First-principles data

With PBEsol, we obtain for Fe2Si (diiron silicide) (P-3m1) (remark: other calculations of this phase find no net moment) a total magnetic moment of 2.00 μB per formula unit.

Calculations on KIr2B2 (I4/mmm) with r²SCAN yield a total spin moment of 0.00 μB per formula unit.

Calculations on TlCl (Cmcm) with r2SCAN+rVV10 yield a total magnetic moment of 0.00 μB/formula unit.

With r2SCAN+rVV10, we obtain for Ho2Te5O13 (P-1) (remark: 4f moments left out) a net magnetic moment of 0.00 μB per formula unit.

Calculations on VZr2Se6 (P-3m1) with LDA (remark: another spin order may be lower) yield a net moment of 1.08 μB per formula unit.

Calculations on CsAuCl2 (I4/mcm) with r²SCAN yield a total magnetic moment per formula unit of 0.00 μB.

With r²SCAN, we obtain for CsCd(NO2)3 (cesium cadmium nitrite) (R3) a total spin moment of 0.00 μB per formula unit.

With HSE06, we obtain for Na2ZnSe2 (Ibam) a magnetic moment of 0.00 μB/formula unit.

Calculations on Sb4O5 (P3m1) with r²SCAN yield a total spin moment per formula unit of 0.00 μB.

With r²SCAN, we obtain for In2Mo3O12 (indium molybdate) (C2/c) a net magnetic moment per formula unit of 0.00 μB.

With HSE06, we obtain for Cd3ZnO4 (Pmn21) a net moment of 0.00 μB per formula unit.

Calculations on KOsOCl4 (P-1) with rev-vdW-DF2 (remark: doubtful: it relaxed to a cell whose proportions differ from the given one's by over 8%; another spin order may be lower) yield a total magnetic moment of 0.88 μB per formula unit.

Calculations on PbMnF6 (R-3m) with RS-DDH (remark: other calculations of this phase find no net moment) yield a magnetic moment of 3.00 μB/formula unit.

Calculations on SnTaS2 (P63/mmc) with r2SCAN+rVV10 yield a magnetic moment of 0.00 μB per formula unit.

With PBE+U, we obtain for Rb3Ni2O4 (Cc) a magnetic moment per formula unit of 0.00 μB.

Calculations on LiAg2VO4 (P42/mcm) with r²SCAN yield a net magnetic moment per formula unit of 0.00 μB.

Calculations on Cu2ZnSc2S5 (R3m) with r²SCAN yield a magnetic moment per formula unit of 0.00 μB.

Calculations on PrRhIn (P-62m) with r²SCAN (remark: 4f moments left out) yield a magnetic moment of 0.00 μB per formula unit.

With r2SCAN+D4, we obtain for Sb3AsTe6 (P21/m) a magnetic moment of 0.00 μB/formula unit.

With r2SCAN+U+rVV10, we obtain for TiWBr6 (P42/m) (remark: the magnetic order is undecided) a magnetic moment of 0.00 μB per formula unit.

With LDA, we obtain for CrSe2 (Cmcm) a net magnetic moment of 0.00 μB per formula unit.

With r²SCAN, we obtain for LaNb2O6 (C2/m) a total spin moment per formula unit of 0.00 μB.

With LDA, we obtain for SrPbZrVO6 (F-43m) (remark: another spin order may be lower) a magnetic moment per formula unit of 0.95 μB.

With r2SCAN+rVV10, we obtain for YbBi2Te4 (R-3m) a net magnetic moment of 0.00 μB per formula unit.

With r²SCAN, we obtain for BaEuAg2Se2F2 (P4mm) a magnetic moment of 7.00 μB per formula unit.

With mBEEF, we obtain for LaCoSb2 (P4/nmm) (remark: other calculations of this phase find no net moment) a magnetic moment of 1.36 μB/formula unit.

Calculations on B19 AuCd (Pmma) with LDA yield a total magnetic moment of 0.00 μB/formula unit.

Calculations on CdGa2S4 (C2/m) with r²SCAN yield a net magnetic moment per formula unit of 0.00 μB.

With r²SCAN, we obtain for FeCo5Al4 (P4/mmm) a net moment per formula unit of 5.58 μB.

Calculations on Mn3PdPt2Ni6 (C2/m) with PBEsol (remark: another spin order may be lower) yield a magnetic moment of 13.9 μB/formula unit.

With r2SCAN+rVV10, we obtain for La4O4ICl3 (P4mm) a net magnetic moment of 0.00 μB per formula unit.

With r2SCAN+rVV10, we obtain for Be3Ge2SiAs6 (Fdd2) a total spin moment of 0.00 μB per formula unit.